Formula  Space group  Functional  Result
Y$_2$CoPt  Amm2, No. 38  r2SCAN  volume scaling exponent of the magnetic moment 1.11; inverse volume compressibility 80.4 GPa
Ti$_2$CrIr$_2$PdAl$_2$  P$\bar{4}$m2, No. 115  r2SCAN  volume scaling exponent of the magnetic moment 3.09; inverse volume compressibility 195 GPa
Ca$_2$RuNbO$_6$  P2$_1$/m, No. 11  r2SCAN  volume scaling exponent of the magnetic moment 0.11
CsCeSiS$_4$  Pnma, No. 62  r2SCAN+rVV10  volume scaling exponent of the magnetic moment 0.05; inverse volume compressibility 25.4 GPa
Ni5SnS  P4/mmm  r2SCAN  volume scaling exponent of the magnetic moment 3.50; inverse volume compressibility 181 GPa
Ba$_2$GaZrTe$_5$  Cmc2$_1$, No. 36  r2SCAN+rVV10  volume scaling exponent of the magnetic moment 1.05; inverse volume compressibility 33.1 GPa
TiMnFeGa  F-43m  r2SCAN  volume scaling exponent of the magnetic moment 1.21; inverse volume compressibility 112 GPa
Ba$_9$SrCa$_2$  P4/mmm, No. 123  r2SCAN  volume scaling exponent of the magnetic moment 0.20; inverse volume compressibility 9.9 GPa